Simulation summary

With r²SCAN+rVV10, we obtain for Fr2MnSe2 (space group Ibam) a volume of the conventional unit cell of 742.4 Å³, a number of atoms in the cell of 20 and a volume per atom of 37.12 Å³.
Calculations on Sr2HfTiO6 (space group Pc) with HSE06 yield a unit cell volume of 256.6 Å³ and a number of atoms in the cell of 20.
Calculations on Ag2GeSiS4 (space group Fmm2) with LDA yield a volume of the conventional unit cell of 645.3 Å³, a number of formula units Z of 4 and a volume per atom of 20.17 Å³.
Calculations on NaCu2Ta4O12 (space group Immm) with r2SCAN yield a volume of the conventional unit cell (Z = 2) of 435.9 Å³.
With HSE06, we obtain for TiRh2 (space group P63/mmc) a unit-cell volume (Z = 2) of 84.38 Å³.
Calculations on WZ AlAs with LDA yield a volume of the unit cell of 89.94 Å³, a number of formula units Z of 2 and a volume per atom of 22.49 Å³.
Calculations on Y2IrAuC (space group P4/mmm) with PET-OMat-S (machine-learned potential) yield a unit cell volume of 97.12 Å³ and a number of atoms in the cell of 5.
With r2SCAN, we obtain for BaZnSi (space group P-6m2) a volume of the conventional unit cell of 80.16 Å³ and a number of atoms in the cell of 3.
With HSE06, we obtain for HgZn4Se3Te2 (space group C2) a unit cell volume of 530.9 Å³ and a number of formula units Z of 2.
With LDA, we obtain for Cd2AsI (space group R3m) a unit cell volume (hexagonal axes) of 371.7 Å³, a number of atoms in the cell of 12 and a volume per atom of 30.98 Å³.
Calculations on pyrite-type TiO2 (space group Pa-3) with PBEsol yield a unit-cell volume (12 atoms) of 114.0 Å³ and a volume per atom of 9.498 Å³.
With r2SCAN, we obtain for Co2VSi2 (space group I4/mmm) a unit cell volume of 121.1 Å³ and a number of formula units Z of 2.
Calculations on LiHSO4 (space group P21) with PBE yield a unit cell volume of 190.1 Å³ and a number of atoms in the cell of 14.
With r2SCAN, we obtain for LaPt2Ge (space group P63/mmc) a conventional cell volume (Z = 2) of 167.4 Å³.
Calculations on CdBeS2 (space group I-42d) with r²SCAN+rVV10 yield a conventional cell volume of 301.4 Å³ and a number of atoms in the cell of 16.
With r²SCAN+rVV10, we obtain for ZnBi2O4 (space group C2/m) a cell volume V of 205.9 Å³ and a number of atoms in the cell of 14.
With r²SCAN+rVV10, we obtain for rock-salt PbSe a volume of the conventional unit cell (Z = 4) of 231.4 Å³.
With PBE, we obtain for Ti3Pt3GeSi2 (space group P-6) a cell volume V of 137.9 Å³ and a number of atoms in the cell of 9.
With PBE, we obtain for Fe9Au2Zn (space group Pmmm) a cell volume V (24 atoms) of 317.0 Å³.
With LDA, we obtain for In4Ga2P3As3 (space group Cm) a unit cell volume (24 atoms) of 582.3 Å³.
With MACE-MPA-0 (machine-learned potential), we obtain for LaNiSi (space group I41md) a unit-cell volume of 246.5 Å³ and a number of atoms in the cell of 12.
Calculations on MgHfO3 (space group R-3) with HSE06 yield a cell volume V (hexagonal axes, Z = 6) of 344.7 Å³.
With r²SCAN-L, we obtain for HfSn2GeO8 (space group Pmmm) a unit-cell volume (Z = 1) of 140.3 Å³.
Calculations on Cs2LaAgI6 (space group P-3m1) with vdW-DF3-opt1 yield a volume of the unit cell of 423.6 Å³, a number of formula units Z of 1 and a volume per atom of 42.36 Å³.